Calculated properties

## omega-phase Nb
DFT-PBEsol results
unit cell volume (3 atoms): 53.37 Å³

## BaAl2PtAu (I4mm)
rVV10 results
unit cell volume: 232.4 Å³
number of atoms in the cell: 10

## SrCa (P4/mmm)
DFT-r2SCAN results
unit cell volume: 99.26 Å³
number of formula units Z: 1

## Ta2GaB (R3m)
PET-OMAD-S (machine-learned potential) results
unit cell volume (hexagonal axes, Z = 3): 176.7 Å³

## AlAs (P42/mnm)
DFT-PBEsol results
unit cell volume: 192.8 Å³
number of atoms in the cell: 8

## ZrGeTe (P4/nmm)
DFT-PBEsol results
unit cell volume (Z = 2): 126.4 Å³

## In2O2ClBr (Pmm2)
PET-MAD-S 1.6+D3(BJ) (machine-learned potential) results
unit cell volume: 121.2 Å³
number of formula units Z: 1

## KF (P63/mmc)
DFT-PBEsol results
unit cell volume (4 atoms): 74.39 Å³

## BeZnTe2 (Pmn21)
vdW-DF2 results
unit cell volume (Z = 2): 223.3 Å³
volume per atom: 27.92 Å³

## YRu2Ge2 (I4/mmm)
DFT-r2SCAN results
unit cell volume (Z = 2): 176.4 Å³

## Cs3Cu3As2 (R-3m)
DFT-PBEsol results
unit cell volume (hexagonal axes, 24 atoms): 692.9 Å³

## Y6SiTe3Se2 (C2/m)
DFT-PBEsol results
unit cell volume: 619.1 Å³
number of formula units Z: 2